DFT results

At the r2SCAN+rVV10 shifted to the HSE06 gap level, Rb3Tm2PuS6 (space group C2/m, #12) shows a refractive index approximately perpendicular to (001) at a wavelength of 589 nm of 2.04, a refractive index at 589 nm in a direction 4° from the a axis of 2.18 and a refractive index n_b at 589 nm of 2.18.

According to r2SCAN+U shifted to the HSE06 gap, LiMnGe2O6 (space group C2/c, #15) has a refractive index approximately perpendicular to (001) at a wavelength of 589 nm of 1.78, a refractive index n_b at 589 nm of 1.92 and a refractive index at 589 nm in a direction 6° from the a axis of 1.94.

According to r2SCAN+rVV10 shifted to the HSE06 gap, C10H9CdNO8 (space group P-1) has a refractive index at 589 nm in a direction 43° from the a axis of 1.56, a refractive index at 589 nm in a direction 49° from the a axis of 1.84 and a refractive index at 589 nm at 30° to the c axis of 1.85.

At the r2SCAN+rVV10 shifted to the HSE06 gap level, RbCa2PuCl8 (space group P2/m) shows a refractive index at 589 nm at 23° to the c axis of 1.61, a refractive index n_b at 589 nm of 1.64 and a refractive index at 589 nm in a direction 23° from the a axis of 1.64.

At the r2SCAN+rVV10 shifted to the HSE06 gap level, HgGaSBr (space group P3m1, #156) shows a real part of the refractive index at 589 nm with the electric field perpendicular to c of 2.89 and an index of refraction for c-polarized light (589 nm) of 2.75.

At the r2SCAN shifted to the HSE06 gap level, Eu2AmTaO6 (space group P21/c) shows a refractive index n_b at 589 nm of 1.42, a refractive index approximately perpendicular to (001) at a wavelength of 589 nm of 1.80 and a refractive index at 589 nm in a direction 5° from the a axis of 2.22.

According to r2SCAN+rVV10 shifted to the HSE06 gap, BaMg5Bi4 (space group P-3m1, #164) has a real part of the refractive index at 589 nm with the electric field perpendicular to c of 4.71 and an index of refraction for c-polarized light (589 nm) of 4.15.

At the r2SCAN shifted to the HSE06 gap level, BaH2P2O6·2H2O (space group C2221, #20) shows an index of refraction along a at a wavelength of 589 nm of 1.61, a refractive index n_b at 589 nm of 1.63 and an index of refraction for c-polarized light (589 nm) of 1.65.

At the r2SCAN+U+rVV10 shifted to the HSE06 gap level, Mn(N2H5)Cl3·2H2O (space group P21/c, #14) shows a refractive index at 589 nm in a direction 18° from the a axis of 1.67, a refractive index n_b at 589 nm of 1.68 and a refractive index at 589 nm at 44° to the c axis of 1.68.

According to r2SCAN+rVV10 shifted to the HSE06 gap, diboron trioxide (space group R-3c, #167) has a real part of the refractive index at 589 nm with the electric field perpendicular to c of 1.68 and an index of refraction for c-polarized light (589 nm) of 1.50. In experiments on B2O3 (B2O3-I (trigonal), P3121), the refractive index is 1.632 (single crystal, at 589 nm, along c, immersion). In experiments on B2O3 (phase not stated), the refractive index is 1.648 (at 589 nm, in the basal plane).

According to r2SCAN shifted to the HSE06 gap, MgMn2Se3 (space group Immm, #71) has an index of refraction along a at a wavelength of 589 nm of 2.91, a refractive index n_b at 589 nm of 2.92 and an index of refraction for c-polarized light (589 nm) of 2.87.

According to r2SCAN+U shifted to the HSE06 gap, Tutton salt Cs2Mn(SeO4)2·6H2O has a refractive index at 589 nm in a direction 29° from the a axis of 1.56, a refractive index n_b at 589 nm of 1.57 and a refractive index at 589 nm at 13° to the c axis of 1.58.

According to r2SCAN+rVV10 shifted to the HSE06 gap, BaTlBi (space group P3m1, #156) has a real part of the refractive index at 589 nm with the electric field perpendicular to c of 4.07 and an index of refraction for c-polarized light (589 nm) of 3.80.

According to r2SCAN+rVV10 shifted to the HSE06 gap, C10H10Cl2N6O2Zn (space group P21/m, #11) has a refractive index n_b at 589 nm of 1.71, a refractive index at 589 nm in a direction 23° from the a axis of 1.77 and a refractive index at 589 nm at 37° to the c axis of 1.98.

According to r2SCAN+rVV10 shifted to the HSE06 gap, Ca2MgSbAs (space group Cmc21) has an index of refraction along a at a wavelength of 589 nm of 3.39, a refractive index n_b at 589 nm of 3.63 and an index of refraction for c-polarized light (589 nm) of 3.55.

At the r2SCAN+rVV10 shifted to the HSE06 gap level, Rb3Hg2Cl7 (space group I4/mmm, #139) shows a real part of the refractive index at 589 nm with the electric field perpendicular to c of 1.92 and an index of refraction for c-polarized light (589 nm) of 1.90.

According to r2SCAN+rVV10 shifted to the HSE06 gap, CH14CoN11O7 (space group I41md, #109) has a real part of the refractive index at 589 nm with the electric field perpendicular to c of 1.73 and an index of refraction for c-polarized light (589 nm) of 1.92.

At the r2SCAN shifted to the HSE06 gap level, Li2Ba3Si2 (space group Pbcm, #57) shows an index of refraction along a at a wavelength of 589 nm of 4.13, a refractive index n_b at 589 nm of 3.77 and an index of refraction for c-polarized light (589 nm) of 3.76.

At the r2SCAN+rVV10 shifted to the HSE06 gap level, Ce4Te3S4 (space group C2/m, #12) shows a refractive index n_b at 589 nm of 2.44, a refractive index at 589 nm at 50° to the c axis of 2.50 and a refractive index at 589 nm in a direction 39° from the a axis of 2.73.

According to r2SCAN+rVV10 shifted to the HSE06 gap, 2H-vanadium(IV) sulfide has a real part of the refractive index at 589 nm with the electric field perpendicular to c of 3.57 and an index of refraction for c-polarized light (589 nm) of 2.81.

According to r2SCAN+rVV10 shifted to the HSE06 gap, CeBr2Cl (space group Cmcm, #63) has an index of refraction along a at a wavelength of 589 nm of 1.90, a refractive index n_b at 589 nm of 1.81 and an index of refraction for c-polarized light (589 nm) of 1.90.

At the r2SCAN+U+rVV10 shifted to the HSE06 gap level, Na3Tl3NiBr8 (space group R-3m, #166) shows a real part of the refractive index at 589 nm with the electric field perpendicular to c of 1.94 and an index of refraction for c-polarized light (589 nm) of 2.05.

According to r2SCAN shifted to the HSE06 gap, NaCa2LaO4 (space group P2/m, #10) has a refractive index at 589 nm in a direction 36° from the a axis of 1.86, a refractive index n_b at 589 nm of 1.89 and a refractive index at 589 nm at 19° to the c axis of 1.93.

According to r2SCAN shifted to the HSE06 gap, Sm3NS3 (space group Pnma, #62) has an index of refraction along a at a wavelength of 589 nm of 2.72, a refractive index n_b at 589 nm of 2.72 and an index of refraction for c-polarized light (589 nm) of 2.71.